Calculated properties

We ran r2SCAN+U on triclinic Tl₂U₃TaO₁₂ [P1̄] and found that its magnetic moment per atom is 0.06 Bohr magnetons per atom.